Calculated properties

According to r2SCAN, rhombohedral AlSi3N5 (R3m, rhombohedral) has a total magnetic moment of 0.00 μB/formula unit.
According to rVV10, PbRu2ZrO6 (P4/mmm) (remark: another spin order may be lower) has a total magnetic moment per formula unit of 1.22 μB.